BaCu2F2PbSe2 (P4mm)
functional: MS-PBEl
remark: doubtful: it includes the strain energy of another functional's geometry
E_f: -1.4 eV/atom

Ti4CoC4 (P4/nmm)
functional: DFT (PBEsol)
E_f: -0.8 eV/atom

KNb4O6 (P4/mmm)
functional: r2SCAN meta-GGA
E_f: -2.5 eV/atom

Sr8Co3N8 (C2/m)
functional: r2SCAN meta-GGA
E_f: -0.7 eV/atom

CaCo3O12V4 (P1)
functional: r2SCAN+U
E_f: -2.2 eV/atom

CeCsFeS3 (P2_1/m)
functional: r2SCAN+rVV10
E_f: -1.6 eV/atom

CoSc4 (I4/m)
functional: r2SCAN meta-GGA
E_f: -0.1 eV/atom

AsF5 (arsenic pentafluoride) (P6_3/mmc)
functional: rev-vdW-DF2
E_f: -2.1 eV/atom

SrP (P63/mmc), started as wurtzite
functional: DFT (PBEsol)
E_f: -0.4 eV/atom

CaAg2Te2 (P-3m1)
functional: r2SCAN+rVV10
E_f: -0.8 eV/atom

Fe2In9Sr (P6/mmm)
functional: r2SCAN meta-GGA
E_f: -0.1 eV/atom

BiMg3N (P6_3/mmc)
functional: r2SCAN meta-GGA
E_f: -0.6 eV/atom

ordered CuGa0.5Al0.5O2 (P-3m1)
functional: DFT (PBEsol)
E_f: -1.8 eV/atom

C13H10I2N2O (C2/c)
functional: r2SCAN+rVV10
E_f: -0.1 eV/atom

BaZnOS (barium zinc oxysulfide) (Pca2_1)
functional: r2SCAN meta-GGA
E_f: -2.0 eV/atom

BiNa2O3 (C2/c)
functional: r2SCAN meta-GGA
E_f: -1.5 eV/atom